Calculated properties

Calculations on K2Li14Pb3O14 [Immm] (at 300 K) with DFT (r2SCAN) yield a frequency below which heat is carried (50%) of 45 cm-1 and a frequency below which heat is carried (90%) of 248 cm-1.
With DFT (r2SCAN), we obtain for monoclinic Ba₂Cu(PO₄)₂ [C2/m, No. 12] a rms displacement at 298 K (P, a) of 0.080 Å, a rms displacement at 298 K (P, b) of 0.083 Å, a rms displacement at 298 K (P, c) of 0.090 Å, a rms displacement at 298 K (O, a) of 0.099 Å, a rms displacement at 298 K (O, b) of 0.114 Å and a rms displacement at 298 K (O, c) of 0.116 Å.
Calculations on rhombohedral Ba₆Lu₂W₃O₁₈ [R-3m, No. 166] with DFT (r2SCAN) yield an energy above hull of 0.0 meV/atom, a cohesive energy of 6.45 eV/atom, a density of 7.91 g/cm³ and a formation energy with spin-orbit coupling of -3.133 eV/atom.
With r²SCAN+U, we obtain for Ca3MoO6 [R-3] a density of 3.76 g/cm³ and an energy above competing phases of -3 meV/atom.
Calculations on tetragonal ordered K₀.₅Rb₀.₅MgBi [P4mm, No. 99] with AM05 yield a volume of 34.6 Å³ per atom.
With DFT (r2SCAN), we obtain for tetragonal BaAg₆Ge₂ [P4/mmm, No. 123] an energy of formation of -0.17 eV per atom.
Calculations on monoclinic Ba₂Sr₅Ca₂ [C2/m, No. 12] with DFT (r2SCAN) yield an energy of formation of 0.05 eV per atom.
Calculations on hexagonal vanadium diboride (10-11)/hexagonal lithium arsenide (10-10) with r²SCAN+rVV10 with HSE06 band edges (remark: this method failed a lab check: a barrier's change between two metals on one substrate) yield an electron barrier of -0.04 eV and a hole barrier of 1.12 eV.
Calculations on tetragonal NaCe₂Se₄ [I-42d, No. 122] with DFT (r2SCAN) yield an energy of formation of -1.91 eV per atom.
With hybrid DFT (HSE06), we obtain for Re on the Si site (Re_Si) in hexagonal pentaniobium trisilicide (1 out of 12) a substitution energy of 2.09 eV.
Calculations on rhombohedral tin disulfide [R-3m, No. 166] with r²SCAN+rVV10 yield a specific heat at 300 K of 0.373 J/(g K).
With hybrid DFT (HSE06), we obtain for a (11-20)-oriented hexagonal CaPtP surface [P-6m2, No. 187] (film thickness 4.0 Å) a computed band gap of 0.00 eV.
Calculations on tetragonal NpBe₂Si₂ [P4/nmm, No. 129] with DFT (r2SCAN) yield a mean Bader basin volume (Np) of 19.8 Å³, a mean Bader basin volume (Be) of 3.0 Å³ and a mean Bader basin volume (Si) of 23.0 Å³.
Calculations on CuAl2CrTi2S8 [Cm] with DFT (r2SCAN) yield a bulk modulus of 96 GPa.
With r²SCAN and HSE06, we obtain for monoclinic Ca₁₁Mn₂N₁₀ [Cm, No. 8] (remark: signs depend on the cell's orientation) a piezoelectric stress coefficient (e11) of 0.63 C/m², a piezoelectric stress coefficient (e12) of 0.63 C/m², a piezoelectric stress coefficient (e13) of 0.08 C/m², a piezoelectric stress coefficient (e15) of 0.17 C/m², a piezoelectric stress coefficient (e24) of 1.09 C/m² and a piezoelectric stress coefficient (e26) of 1.01 C/m².
With rVV10, we obtain for a sheet of rhombohedral ZrSn₂Se₆ [R-3, No. 148] (3-layer slab) (remark: doubtful: the cells may differ in a second way, such as a distortion that only some of them made, so their differences needn't come from the stated change) a cleavage energy of 0.38 J/m².
Calculations on holes in CaMg2F6 [C2/m] with r²SCAN+SOC (remark: The holes are so heavy that they may hop rather than move in bands, which the calculation assumes) yield a Seebeck coefficient at 300 K (doping 1e+18 per cm³) of 851 μV/K, a Seebeck coefficient at 300 K (doping 1e+19 per cm³) of 652 μV/K, a Seebeck coefficient at 300 K (doping 1e+20 per cm³) of 454 μV/K and a Seebeck coefficient at 300 K (doping 1e+21 per cm³) of 255 μV/K.
Calculations on CaCeV2O8 [I-4m2] with r²SCAN+rVV10 yield a net moment of 0.00 μB per atom.
Calculations on tetragonal Mg₃WPt₁₂ [P4/mmm, No. 123] with DFT (r2SCAN) yield a states at Fermi level with spin-orbit coupling of 0.78 per eV per atom and a cohesive energy with spin-orbit coupling of 5.18 eV/atom.
With r²SCAN+rVV10, we obtain for monoclinic Cs₃SmEr₂Se₆ [C2/m, No. 12] (remark: 4f levels left out) an energy above hull of 2 meV/atom and a density of 5.90 g/cm³.
With hybrid DFT (HSE06), we obtain for a (210)-oriented cubic ordered Ga₀.₂₅Al₀.₇₅N surface [P-43m, No. 215] (terminated by half a plane of Al over half a plane of N, Al (out of GaAl) and 2 N, from the bulk band edges) a surface electron affinity of 0.81 eV.
With mBJ, we obtain for orthorhombic YGeNO₂ [Imma, No. 74] a hole mass (harmonic mean over directions) of 0.936 m_e.
Calculations on tetragonal Fe₉ZnGe₂ [I4/mmm, No. 139] with DFT (r2SCAN) yield a states at the Fermi level per eV per atom of its element (Fe 3d) of 0.50, a states at the Fermi level per eV per atom of its element (Zn 3d) of 0.014, a states at the Fermi level per eV per atom of its element (Ge 4s) of 0.051 and a states at the Fermi level per eV per atom of its element (Ge 4p) of 0.25.
Calculations on tetragonal Cs₂KMoBrF₅ [I4mm, No. 107] (ε_biax = +3% in the (001) plane) with DFT (PBEsol) yield a volume of 24.1 Å³ per atom.
Calculations on tetragonal La₂Pt₄ZnGa₃ [P-4m2, No. 115] with DFT (r2SCAN) (remark: elastically unstable) yield an elastic constant (C11) of 131 GPa, an elastic constant (C12) of 98.8 GPa, an elastic constant (C13) of 118 GPa, an elastic constant (C33) of 161 GPa, an elastic constant (C44) of 44.4 GPa and an elastic constant (C66) of -19.1 GPa.
Calculations on electrons in 1T-PtSe2 [P-3m1] with r²SCAN+SOC (remark: The undoped crystal's own electrons and holes change the coefficient by 10 μV/K or more up to 10²⁰ per cm³ at 300 K, up to 10²⁰ at 600 K and up to 10²¹ at 900 K, and the second set's often at heavier doping and lower temperature too. Those values hang on the overlap, and on giving electrons and holes the same relaxation time. r2SCAN can close a real gap. HSE06 gives these bands no gap) yield a Seebeck coefficient at 300 K (doping 1e+18 per cm³) of -56 μV/K, a Seebeck coefficient at 300 K (doping 1e+19 per cm³) of -59 μV/K, a Seebeck coefficient at 300 K (doping 1e+20 per cm³) of -80 μV/K and a Seebeck coefficient at 300 K (doping 1e+21 per cm³) of -82 μV/K.
With DFT (r2SCAN), we obtain for tetragonal Ni₈Rh [I4/mmm, No. 139] (remark: metallic, and in good metals electrons carry most of the heat) a bulk over shear modulus of 2.05, a longitudinal sound speed of 6.17 km/s, a transverse sound speed of 3.36 km/s, a mean sound speed of 3.74 km/s, a Debye temperature of 502 K and a minimum lattice thermal conductivity of 1.5 W/(m K).
Calculations on tetragonal Co₂PdSi₂ [P4/mbm, No. 127] with MACE-MPA-0 (machine-learned potential) yield an energy of formation of -0.51 eV per atom.
Calculations on rhombohedral BaCa₂Ag₉ [R-3m, No. 166] with DFT (r2SCAN) yield a nearest neighbours (Ag–Ag) of 2.82 Å, a nearest neighbours (Ca–Ag) of 3.32 Å and a nearest neighbours (Ba–Ag) of 3.34 Å.
Calculations on La3Cu4Ga4 [Immm] with DFT (r2SCAN) yield an interband ε2 (3 eV) of 8.7 and an interband ε2 (5 eV) of 7.7.
Calculations on cubic Ag₃Mg₄F₁₂ [Im-3, No. 204] with DFT (r2SCAN) (remark: without LO-TO splitting) yield a top optical phonon of 482 cm⁻¹.
With PBEsol+SOC, we obtain for rhombohedral TaCr₃S₈ [R-3m, No. 166] (two-up, one-down spin sequence) a density of states within about 0.4 eV of the Fermi level of 0.613 states/eV per atom, a largest spin moment on one atom of 2.212 μB, a largest orbital moment on one atom, in size of 0.029 μB and an energy relative to the parallel start of 37.47 meV per Cr atom.